Simulation summary

At the r2SCAN+rVV10 level, AgC$_{4}$N$_{3}$ in Ima2 shows an electron mass (along a) of 3.7 m_e, an electron mass (along c) of 11 m_e and an electron mass (along b) of 19 m_e.
According to r2SCAN+rVV10 shifted to the HSE06 gap, YInTe2 in Amm2 has a computed onset above band gap of 0.10 eV, a direct absorption at 589 nm of 52 per μm and an efficiency of an ideal solar cell 0.5 μm thick by direct absorption of 5.4 %.
At the r2SCAN level, amorphous Si65Ge35 oxide (remark: a learned potential made the glass) shows a static dielectric constant of 4.363.
At the r2SCAN level, La$_{4}$FeIn in Immm shows a field gradient Vzz (Fe) of -2.21 ×10²¹ V/m², a field gradient's asymmetry (Fe) of 0.86, a field gradient Vzz (In) of -3.36 ×10²¹ V/m², a field gradient's asymmetry (In) of 0.12, a quadrupole coupling size (In) of 62.7 MHz and a highest NQR line (In) of 10.4 MHz.
At the r2SCAN level, Ti-site Fe (Fe$_\text{Ti}$) in antiferrodistortive SrTiO$_{3}$ (remark: sensitive to the host's soft mode; the perfect host can distort, which the reference lacks) shows a metastable transition level above valence band (+1/0) of 0.89 eV and a metastable transition level above valence band (0/-1) of 0.83 eV.
At the r2SCAN+rVV10 level, Mn$_{3}$P$_{2}$ in P4$_{2}$/nmc shows a net moment of 0.00 μB per atom.
At the r2SCAN+D3(BJ) level, Ba3As2O8 in R-3m shows a lowest optical phonon at the zone centre (negative if imaginary) of 52.01 cm⁻¹, a mean electronic relative permittivity of 3.307, a long-wavelength refractive index (mean over directions) of 1.819 and a birefringence (extraordinary less ordinary index) of 0.018.
At the r2SCAN level, MoMnB₂ in #59 shows a mean surface energy of the equilibrium shape of 2.61 J/m², a flatness of the equilibrium shape of 1.13, an elongation of the equilibrium shape of 1.03, a sphericity of the equilibrium shape of 0.91 and a formation energy of a 5 nm particle of -0.286 eV per atom.
At the HSE06 + SOC level, mobile holes (h⁺) in In$_{6}$WO$_{12}$ in R$\bar{3}$ (remark: The holes are so heavy that they may hop rather than move in bands, which the calculation assumes) shows a Seebeck coefficient at 600 K (doping 1e+18 per cm³) of 867 μV/K, a Seebeck coefficient at 600 K (doping 1e+19 per cm³) of 669 μV/K, a Seebeck coefficient at 600 K (doping 1e+20 per cm³) of 471 μV/K and a Seebeck coefficient at 600 K (doping 1e+21 per cm³) of 275 μV/K.
At the r2SCAN level, RbLiMoO$_{4}$ in Cc shows a mean Bader charge (Rb) of 0.89 e, a mean Bader charge (Li) of 0.90 e, a mean Bader charge (Mo) of 2.70 e and a mean Bader charge (O) of -1.12 e.
According to r2SCAN+U+rVV10, TlMnBr$_{4}$ in P$\bar{1}$ has an electron mass (at 2° from [1−10]) of 0.48 m_e, an electron mass (at 4° from [111]) of 1.4 m_e and an electron mass (at 32° from [11−1]) of 11 m_e.
At the WC level, CdMoF$_{6}$ in R$\bar{3}$ ((0001)-plane biaxial strain: +1.6%) shows a largest spin moment on one atom of 1.544 μB, an energy relative to the unstrained cell of 0.663 meV/atom and a mean in-plane stress, positive in tension of 0.482 GPa.
At the HSE06 level, Bi-site Pb (Pb$_\text{Bi}$) in La$_{4}$Bi$_{2}$S$_{9}$ in Pnma (crystallographic site 4c, frac. coords. [0.43, 0.25, 0.44]) shows a transition level above valence band (+1/-1) of 0.37 eV and a transition level below conduction band (+1/-1) of 1.33 eV.
At the PBEsol level, ordered In$_{0.25}$Ga$_{0.75}$P$_{0.25}$Sb$_{0.75}$ in P3m1 (uniaxial [0001] strain of +2%, laterally clamped) shows a lowest optical phonon at the zone centre (negative if imaginary) of 30.07 cm⁻¹.
According to r2SCAN with HSE06 band edges, N-site C (C$_\text{N}$) in β-NbON (remark: further charges may be stable) has a zero phonon line (electron capture at charge 0) of 1.66 eV, a relaxation energy (electron capture at charge 0) of 0.38 eV, a mean phonon energy (electron capture at charge 0) of 64 meV and an emission peak if radiative (electron capture at charge 0) of 1.28 eV.
At the r2SCAN level, La$_{5}$PtAg$_{2}$ in Pbam shows a colour CIELAB (L*) of 82, a colour CIELAB (a*) of -3, a colour CIELAB (b*) of 11 and a colour CIELAB (C*) of 12.
At the r2SCAN level, K4Ru2OF10 in I4/mmm shows a distance to the next valence band of 0.02 eV.
At the r2SCAN + SOC level, mobile holes (h⁺) in Na$_{2}$TiOS$_{2}$ in P2$_{1}$/c shows a Seebeck coefficient at 300 K (doping 1e+18 per cm³) of 682 μV/K, a Seebeck coefficient at 300 K (doping 1e+19 per cm³) of 484 μV/K, a Seebeck coefficient at 300 K (doping 1e+20 per cm³) of 292 μV/K and a Seebeck coefficient at 300 K (doping 1e+21 per cm³) of 125 μV/K.
According to PET-OMat-S+D3(BJ) (machine-learned potential), chalcostibite CuSbS2 in Pnma (-1.6% biaxial strain in the (001) plane) has a lowest optical phonon at the zone centre (negative if imaginary) of 25.55 cm⁻¹.
According to r2SCAN, SrCa$_{5}$Au$_{6}$ in Cmmm has a states at the Fermi level of 0.68 per eV per atom.
According to r2SCAN + SOC, mobile holes (h⁺) in SiTe in Cmc2$_{1}$ (remark: The undoped crystal's own electrons and holes change the coefficient by 10 μV/K or more up to 10¹⁸ per cm³ at 600 K and up to 10¹⁹ at 900 K, and the second set's often at heavier doping and lower temperature too. Those values, of which some even have their sign reversed, hang on the gap, and on giving electrons and holes the same relaxation time. r2SCAN usually makes a gap too narrow. HSE06 gives these bands a gap of 0.91 eV) has a Seebeck coefficient at 900 K (doping 1e+18 per cm³) of -97 μV/K, a Seebeck coefficient at 900 K (doping 1e+19 per cm³) of 326 μV/K, a Seebeck coefficient at 900 K (doping 1e+20 per cm³) of 336 μV/K and a Seebeck coefficient at 900 K (doping 1e+21 per cm³) of 151 μV/K.
According to r2SCAN, Sc$_{4}$NiRh$_{2}$Au in R$\bar{3}$m has a states at the Fermi level of 0.58 per eV per atom.
At the r2SCAN+rVV10 level, a-B$_{48}$N$_{39}$C$_{13}$ (density 3.109 g/cm³) (remark: a learned potential made the glass; the glass is under strong stress) shows a harmonic heat capacity (100 K) of 0.0875 J/(g K), a harmonic heat capacity (150 K) of 0.230 J/(g K), a harmonic heat capacity (200 K) of 0.410 J/(g K), a harmonic heat capacity (250 K) of 0.601 J/(g K), a harmonic heat capacity (300 K) of 0.783 J/(g K) and a harmonic heat capacity (400 K) of 1.09 J/(g K).
According to r2SCAN+rVV10, Y$_{6}$BiSe$_{5}$ in C2/m has an interband ε2 (3 eV) of 5.5 and an interband ε2 (5 eV) of 6.7.